Task: estimate the r²SCAN result for SrRuRh2Ga4 [R-3m].
Answer: elastic stiffness constant C11 221 GPa, elastic stiffness constant C12 92.2 GPa, elastic stiffness constant C13 49.4 GPa, elastic stiffness constant C33 133 GPa, elastic stiffness constant C44 51.5 GPa and elastic stiffness constant C14 -21.2 GPa

Q: What does r²SCAN give for CrB-type yttrium monosilicide?
A: The bulk elastic modulus is 93 GPa.

Q: What does PET-MAD-S 1.6+D3(BJ) (machine-learned potential) give for In3Al2As5 [Imm2] (remark: without LO-TO splitting)?
A: The highest phonon wavenumber at q = 0 (without LO–TO splitting) is 353 cm-1.

Task: estimate the r2SCAN+rVV10 result for C2H6ClCuSe [P21/c] (remark: without LO-TO splitting).
Answer: highest phonon wavenumber at q = 0 (without LO–TO splitting) 3173 cm-1

Q: What does r²SCAN give for the (001) surface of LiIrB [Fddd] (ending in half a plane of Li over Ir)?
A: The isotropic part of the surface stress tensor (positive for tension) is 1.1 N/m.

Task: estimate the r2SCAN+U result for Rb2KNiF6 [I4/mmm].
Answer: slope of E_g versus pressure 2.0 meV/GPa, calculated ∂E_g/∂(ln V) -0.09 eV, calculated direct-gap volume deformation potential a_V -0.23 eV, volume scaling exponent of the magnetic moment 0.14 and K 43.7 GPa

Task: estimate the r²SCAN result for LaMg2Al10 [Fmmm].
Answer: volume per atom 18.7 Å³/atom

Q: What does HSE give for ScAl3C3 [P6_3/mmc]?
A: The ΔH_f is -0.49 eV/atom.

Q: What does TPSS give for SrAg4 [I4/mmm] (+1.6% biaxial strain in the (100) plane)?
A: The D(E) averaged from about 0.2 eV below to about 0.2 eV above E_F is 0.374 states/eV per atom.

Q: What does PBE0 give for the (Li_Ga + N_O) complex in beta-gallium sesquioxide?
A: The triple donor level (2+/3+) above E_v is 2.24 eV, the double donor level (+/2+) above E_v is 2.40 eV, the donor level (0/+) above E_v is 2.66 eV, the transition level (2-/0) above E_v is 2.97 eV and the triple acceptor level (3-/2-) above E_v is 4.19 eV.

Task: estimate the r²SCAN result for Ca6Au5P [Immm].
Answer: wavelength of the reflectance dip 450 nm and reflectance at the local minimum of the reflection spectrum 44 %

Task: estimate the r²SCAN result for PdSbSe [P2_13].
Answer: shear modulus 36 GPa and E-modulus 95 GPa

Q: What does r2SCAN+rVV10 give for C13H16BNO2 [C2/c]?
A: The m_e* (8° from [001]) is 2.5 m_e, the m_e* along b is 3.0 m_e and the conduction-band effective mass 8° off the bc-plane normal is 7.4 m_e.

Task: estimate the GGA-PBEsol result for NaAgCdSiS2Se2 [P1].
Answer: lowest q = 0 optical phonon frequency ν_opt (minus sign if imaginary) 38.37 cm-1, average high-frequency dielectric constant 6.189 and static refractive index n(0) averaged over directions 2.488

Task: estimate the r²SCAN result for WAlO4 [C2/m] (-2% biaxial strain in the (001) plane) (remark: without LO-TO splitting).
Answer: highest phonon wavenumber at q = 0 (without LO–TO splitting) 912 cm-1

Task: estimate the r2SCAN+rVV10 result for the Ta(110)/CsCuO(110) interface.
Answer: minimum interfacial distance 3.92 Å and interface dipole 3.15 eV